Simulation summary

Formula  Symmetry  System  Functional  Remark  Result
monoclinic Ti3Ni4P4  Pm, #6  -  r2SCAN+DMFT at 600 K with a fixed double counting  -  magnetic ions' share of the states at the poorer edge of the gap by DMFT, taken as 0 if there is no gap or a wide band sets it 0.00 %
monoclinic Sr2Fe2P2N  C2/m, #12  -  DFT (r2SCAN)  -  electrons per atom (filled shells, Fe 3d) 6.6; band centre from the valence band top (filled shells, Fe 3d) -3.08 eV; electrons per atom (filled shells, P 3p) 4.4; band centre from the valence band top (filled shells, P 3p) -2.99 eV; electrons per atom (filled shells, N 2p) 4.5; band centre from the valence band top (filled shells, N 2p) -3.56 eV
trigonal Hf3S4Se2  P3m1, #156  -  r2SCAN+D3(BJ)  without LO-TO splitting  highest zone-center phonon frequency 327 cm-1
orthorhombic PdSe2  Pbca, #61  single manganese impurity atom  r2SCAN+rVV10  it replaces Pd; with a chemical potential of -0.94 eV for the replaced atom  heat of solution from its element -1.13 eV
hexagonal SrGa2P2  P63/mmc, #194  at 600 kelvin  DFT (r2SCAN)  -  lattice thermal conductivity 4.9 W/(m K); isotopically pure lattice thermal conductivity 4.9 W/(m K); lattice thermal conductivity in 100 nm grains 3.5 W/(m K); lattice thermal diffusivity 2.7 mm²/s; isochoric heat capacity 1.81 MJ/(m³ K); heat capacity weighted anharmonic linewidth percent of frequency 2.1
triclinic BaAs2Te2Se6  P-1, #2  -  r2SCAN+rVV10  -  formation energy -0.43 eV/atom
LuCrO4  I41/amd  gap: own, wavelength: 193, period: 100, width: 30, height: 150  r2SCAN+U, with independent particles  -  film's refractive index n at 193 nm 2.08; film's extinction coefficient k at 193 nm 1.24
orthorhombic Cr2O5  P212121, #19  -  r2SCAN+U  -  energy above hull 60 meV/atom; density 3.17 g/cm³
rhombohedral Y3AgZn8  R3m, #160  -  DFT (r2SCAN)  -  plasma frequency 3.30 eV; rms Fermi velocity 4.08 ×10⁵ m/s; resistivity times mean free path 19.7 ×10⁻¹⁶ Ω m²; lowest plasma frequency 2.95 eV; highest plasma frequency 3.46 eV; resistivity times mean free path along best axis 17.7 ×10⁻¹⁶ Ω m²
orthorhombic BaGeN2  Cmce, #64  n-type carriers  HSE06 with spin–orbit coupling  -  highest power factor over relaxation time (with a coefficient of at least 100 microvolt per K, 300 K) 2.4 ×10¹⁰ W/(m K² s); highest power factor over relaxation time (with a coefficient of at least 100 microvolt per K, 600 K) 7.3 ×10¹⁰ W/(m K² s)
beta-Si3N4  -  boron incorporated on the silicon sublattice paired with titanium incorporated on the silicon sublattice  PBE0  -  binding energy (positive if they attract) (B_Si(0) + Ti_Si(0) → B_Si–Ti_Si(0)) 0.20 eV; binding energy (positive if they attract) (B_Si(-1) + Ti_Si(0) → B_Si–Ti_Si(-1)) 0.22 eV; binding energy (positive if they attract) (B_Si(-1) + Ti_Si(-1) → B_Si–Ti_Si(-2)) -0.27 eV
cubic Fr2TlGaF6  Fm-3m, #225  -  DFT (r2SCAN)  -  nearest neighbours (Ga–F) 1.91 Å; nearest neighbours (Tl–F) 2.71 Å; nearest neighbours (Fr–F) 3.29 Å
monoclinic NdCu2Sn2(40-1) slab  C2/m, #12  -  r2SCAN+rVV10  -  surface energy 0.95 J/m2
LaPd2Ge2  P4/nmm  -  DFT (r2SCAN)  -  volume 19.5 Å³/atom
tetragonal Mn3OsB  P4mm, #99  -  DFT (r2SCAN)  -  shear modulus 76 GPa; Young's modulus 194 GPa
orthorhombic La3Ru2Ge7  Cmmm, #65  -  DFT (r2SCAN)  -  field gradient Vzz (Ru) -1.78 ×10²¹ V/m²; field gradient's asymmetry (Ru) 0.71; quadrupole coupling size (Ru) 19.8 MHz; highest NQR line (Ru) 5.49 MHz
FeP2(010) on a trigonal SiO2(10-10) substrate  -  -  r2SCAN+rVV10  -  shortest distance across 1.60 Å
orthorhombic YCo2Ga  Pmma, #51  -  DFT (r2SCAN)  -  bulk modulus 99 GPa
Ag2CdSiSTe3  Cm  Cm order with 50% unlike pairs  hybrid DFT (HSE06)  -  formation energy -0.33 eV/atom
ScTiIr2  P4/mmm  -  DFT (r2SCAN)  -  states at the Fermi level 0.88 per eV per atom
rhombohedral SrEuTe2  R-3m, #166  -  r2SCAN+rVV10  -  plasma frequency 0.42 eV; rms Fermi velocity 1.95 ×10⁵ m/s; resistivity times mean free path 784 ×10⁻¹⁶ Ω m²; lowest plasma frequency 0.40 eV; highest plasma frequency 0.43 eV; resistivity times mean free path along best axis 742 ×10⁻¹⁶ Ω m²
monoclinic BaCoSbO5  C2/c, #15  -  r2SCAN+U  -  calculated band gap 1.54 eV
CsSrBr3  P4/mbm  -  DFT (r2SCAN)  -  volume 41.3 Å³/atom
orthorhombic CaInSb  Cmcm, #63  -  r2SCAN+rVV10  -  nearest neighbours (In–In) 2.80 Å; nearest neighbours (In–Sb) 2.91 Å; nearest neighbours (Ca–Sb) 3.17 Å